DFT results

RaMn<sub>2</sub>Sb<sub>2</sub> (space group P-3m1)
functional: r2SCAN meta-GGA
total magnetic moment: 0.00 μB per formula unit

ZrTiIr2As2 (space group P-4m2)
functional: HSE06 hybrid DFT
total magnetic moment: 0.00 μB per formula unit

TaNbCo<sub>2</sub> (space group P2<sub>1</sub>/m)
functional: r2SCAN meta-GGA
total magnetic moment: 0.00 μB per formula unit

Zr<sub>3</sub>Al<sub>5</sub>Sb<sub>2</sub> (space group Cmmm)
functional: r2SCAN meta-GGA
total magnetic moment: 0.00 μB per formula unit

Bi<sub>16</sub>O<sub>25</sub> (space group I-42m)
functional: r2SCAN meta-GGA
total magnetic moment: 2.00 μB per formula unit

Cs<sub>3</sub>Ag<sub>3</sub>P<sub>2</sub> (space group R-3m)
functional: r2SCAN meta-GGA
total magnetic moment: 0.00 μB per formula unit

MnCO3 (space group P6_322)
functional: r2SCAN+U
total magnetic moment: 0.00 μB per formula unit

MgAlF<sub>5</sub> (space group Immm)
functional: r2SCAN meta-GGA
total magnetic moment: 0.00 μB per formula unit

Fe<sub>3</sub>NiAu<sub>4</sub> (space group P2/m)
functional: LDA (VWN)
remark: another spin order may be lower
total magnetic moment: 8.56 μB per formula unit

Zr<sub>5</sub>Sn<sub>3</sub>C (space group P6<sub>3</sub>/mcm)
functional: r2SCAN meta-GGA
total magnetic moment: 0.00 μB per formula unit

LiCu<sub>3</sub>ZrSe<sub>4</sub> (space group P-43m)
functional: r2SCAN meta-GGA
total magnetic moment: 0.00 μB per formula unit

Cs<sub>2</sub>Zr(PO<sub>4</sub>)<sub>2</sub> (space group P-3m1)
functional: r2SCAN meta-GGA
total magnetic moment: 0.00 μB per formula unit